* FeNi4 (P4/mmm): r²SCAN shear modulus G 104 GPa, Young's modulus 269 GPa
* trigonal CrRbS2O8 (P-3): r²SCAN formation energy from the elements -1.9 eV atom⁻¹
* Ba3CaP2N6 (P-3m1): r²SCAN computed band gap 0.9 eV
* monoclinic MgNa4TeO6 (C2), Sb incorporated on the Te sublattice: r²SCAN with HSE06 band edges (remark: further charges may be stable) unpaired-spin count for q = 0 1, unpaired-spin count for q = -1 0.00
* orthorhombic Ga4In2PAs5 (Pmm2), -2.4% uniaxial strain along [001]: HSE minimum optical phonon frequency ω_min at the Γ point (imaginary modes negative) 53.27 cm⁻¹
* Ba2SrMgO (P4/mmm), K substituting for Ba, 1 in 12: r²SCAN+rVV10 substitutional energy 0.7 eV
* tetragonal Tm2Ge2O7 (P41212): r²SCAN ⟨V_Bader⟩(Tm) 12.1 Å³, ⟨V_Bader⟩(Ge) 7.8 Å³, ⟨V_Bader⟩(O) 14.1 Å³
* triclinic Al9Ni2Ti (P-1): GGA-PBEsol bulk modulus B 109 GPa
* Hf3ZnO (Cmcm): r²SCAN net magnetization 0.0 Bohr magnetons per atom
* tetragonal LaRbSe4 (P4/nbm): r²SCAN+rVV10 Bader partial charge averaged over Rb sites 0.81 e, Bader partial charge averaged over La sites 1.81 e, Bader partial charge averaged over Se sites -0.66 e
* Hf6Os7Al16 (Fm-3m): r²SCAN mean atomic volume 16 Å3/atom
* orthorhombic RuLaSb3 (Pbcm): r²SCAN+rVV10 magnitude of the Ru quadrupole coupling constant 23.1 MHz, highest zero-field quadrupole resonance frequency of the Ru nuclei 6.50 MHz
* triclinic AlNaSi3O8 (P-1), p-type transport: HSE06+SOC (remark: The holes are so heavy that they may hop rather than move in bands, which the calculation assumes) Seebeck coefficient at 900 K and a carrier concentration of 1e+18 cm⁻³ 812 μV K⁻¹, Seebeck coefficient at 900 K and a carrier concentration of 1e+19 cm⁻³ 614 μV K⁻¹, Seebeck coefficient at 900 K and a carrier concentration of 1e+20 cm⁻³ 415 μV K⁻¹, Seebeck coefficient at 900 K and a carrier concentration of 1e+21 cm⁻³ 215 μV K⁻¹
* rhombohedral PtNi3Mg3O8 (R-3m): r²SCAN+U magnitude of the Ni quadrupole coupling constant 2.51 MHz, highest zero-field quadrupole resonance frequency of the Ni nuclei 1.27 MHz
* tetragonal PbMgCs2Se4 (I-42m): r²SCAN+SOC mean atomic volume 34 Å3/atom
* CsC (Pnma), (010) surface, 7.4 Å film: GGA-PBEsol (remark: doubtful: the cells may differ in a second way, such as a distortion that only some of them made, so their differences needn't come from the stated change) surface energy γ 0.2 J/m²
* rhombohedral BiFeO3 (R3c): r²SCAN, with HSE06's ε∞ static dielectric constant κ 43 [expt.: static permittivity 40 (300 K, at 9.4 GHz)]
* CdGaON (Pca21): an estimate of the branch point (r²SCAN) charge neutrality level (CNL) measured from the top of the valence band 1.83 eV
* RbLiMoO4 (Cc), interstitial O, in the growth that favours it most: r²SCAN with HSE06 band edges charge-state +1 formation energy (EF at the VB maximum) 0.99 eV, charge-state 0 formation energy (EF at the VB maximum) 2.14 eV, charge-state -1 formation energy (EF at the VB maximum) 5.93 eV, charge-state -2 formation energy (EF at the VB maximum) 10.69 eV
* orthorhombic MgLaRbS3 (Cmcm): r²SCAN+rVV10 distance to the convex hull 80 meV atom⁻¹, atomisation energy per atom 4.63 eV atom⁻¹, mass per unit volume 3.30 g/cc
* hexagonal ZrHf5 (P-62m): r²SCAN volume-normalised absorption cross-section of a small spherical particle in water over 400–700 nm 11 μm²/μm³, volume-normalised absorption cross-section of a small spherical particle in water over 700–1350 nm 4.3 μm²/μm³
* tetragonal SnInCoLa2 (P4/mmm): r²SCAN Bader partial charge averaged over La sites 1.23 e, Bader partial charge averaged over Co sites -0.95 e, Bader partial charge averaged over In sites -0.09 e, Bader partial charge averaged over Sn sites -1.42 e
* Heusler SnMnRh2 (Fm-3m): BLYP formation energy from the elements -0.3 eV atom⁻¹
* Cu3PS4 (I-42m): HSE computed band gap 2.1 eV